Calculated properties

Task: estimate the r²SCAN+rVV10 result for a (010)-oriented surface of AuSeO3 (space group P-1, No. 2) (outermost layer Se, subsurface O).
Answer: surface energy 0.2 J m-2

Q: What does PET-OMAD-S (machine-learned potential) give for a (010)-oriented surface of InGaS2 (indium gallium sulfide) (space group C2/c, No. 15) (11.9 Å thick)?
A: The surface energy is 0.2 J m-2.